DFT results

According to GGA-PBEsol, Sc2WOs4IrB2 (space group P4/mbm) has a unit cell volume (20 atoms) of 269.0 Å³.
At the DFT-LDA level, CaIrGa3 (space group I4mm) shows a unit cell volume of 183.7 Å³ and a number of formula units Z of 2.
At the TPSS level, As2Sb2SeTe5 (space group Pm) shows a unit cell volume (10 atoms) of 304.9 Å³.
According to r2SCAN+rVV10, RbScTe2 (space group I4/mcm) has a unit cell volume of 587.4 Å³, a number of atoms in the cell of 16 and a volume per atom of 36.71 Å³.
According to GGA-PBEsol, WAu3 (space group Pmmm) has a unit cell volume (Z = 1) of 66.17 Å³.
At the r2SCAN+rVV10 level, beta-BaCu2S2 shows a unit cell volume (10 atoms) of 187.9 Å³ and a volume per atom of 18.79 Å³.
According to r2SCAN+rVV10, KBeBr3 (space group C2/m) has a unit cell volume of 592.8 Å³, a number of formula units Z of 4 and a volume per atom of 29.64 Å³.
At the r2SCAN meta-GGA level, ThTi2O6 (space group C2/m) shows a unit cell volume of 232.0 Å³ and a number of atoms in the cell of 18.
According to AM05, CrPb4 (space group Im-3m) (remark: not the ground state) has a unit cell volume (10 atoms) of 284.2 Å³.
According to HISS, Cu3Se2 (space group R32) has a unit cell volume (hexagonal axes) of 255.5 Å³, a number of atoms in the cell of 15 and a volume per atom of 17.03 Å³.
According to r2SCAN meta-GGA, HfSi (space group Cmcm) has a unit cell volume (8 atoms) of 134.9 Å³.
At the r2SCAN meta-GGA level, Hg3Ga2S6 (space group C2) shows a unit cell volume of 524.5 Å³ and a number of formula units Z of 2.
According to HSE06 hybrid DFT, Pd2Ni2SnGe (space group P-1) has a unit cell volume (12 atoms) of 175.6 Å³.
At the rSCAN level, PtNi2PdGe2Si2 (space group Pm) shows a unit cell volume of 113.0 Å³ and a number of atoms in the cell of 8.
According to Tersoff (force field), hexagonal-diamond Ge has a unit cell volume of 90.50 Å³ and a number of atoms in the cell of 4.
At the SevenNet-l3i5 (machine-learned potential) level, GaInN2 (space group Pmc2_1) shows a unit cell volume (8 atoms) of 110.2 Å³ and a volume per atom of 13.78 Å³.